Calculated properties

Nb<sub>5</sub>P<sub>6</sub> (P6<sub>3</sub>/mcm) was studied in SevenNet-l3i5 (machine-learned potential), where its volume of the conventional unit cell (22 atoms) equals 365.7 Å³. Within HSE, LaLiO<sub>2</sub> (P4/nmm) is found to have a volume of the conventional unit cell (Z = 2) of 115.5 Å³ and a volume per atom of 14.44 Å³. Within GGA-PBEsol, ZnSe is found to have a volume of the conventional unit cell (8 atoms) of 178.5 Å³. Ba<sub>7</sub>Na<sub>2</sub>Si<sub>2</sub>S<sub>7</sub> (P2<sub>1</sub>/m) was studied in r²SCAN, where its volume of the conventional unit cell (72 atoms) equals 2307 Å³.